Simulation summary

compound & space group & functional & result \\
\hline
MgPd6Pt & Fm-3m & r2SCAN & E$_{hull}$ 0.0 meV atom⁻¹; cohesive energy (E$_{coh}$) 4.29 eV/atom; density of states at the Fermi level 1.35 per eV per atom; band-structure Sommerfeld coefficient γ$_{band}$ 25.52 mJ/(mol K²); mass density 11.89 g/cm3; ΔE$_{f}$ with SOC -0.292 eV/atom \\
Ag2 La7 Te2 & Imm2 & r2SCAN & E$_{hull}$ 40 meV atom⁻¹; cohesive energy (E$_{coh}$) 4.16 eV/atom; density of states at the Fermi level 0.74 per eV per atom; band-structure Sommerfeld coefficient γ$_{band}$ 19.1 mJ/(mol K²); mass density 6.45 g/cm3; ΔE$_{f}$ with SOC -0.725 eV/atom \\
Zn5Al4 & I4/mmm & r2SCAN & E$_{hull}$ 47 meV atom⁻¹; cohesive energy (E$_{coh}$) 2.37 eV/atom; density of states at the Fermi level 0.27 per eV per atom; band-structure Sommerfeld coefficient γ$_{band}$ 5.76 mJ/(mol K²); mass density 5.26 g/cm3 \\
Co1 In8 Li2 & P4/mmm & r2SCAN & E$_{hull}$ 23 meV atom⁻¹; cohesive energy (E$_{coh}$) 2.59 eV/atom; density of states at the Fermi level 0.35 per eV per atom; band-structure Sommerfeld coefficient γ$_{band}$ 9.1 mJ/(mol K²); mass density 6.88 g/cm3 \\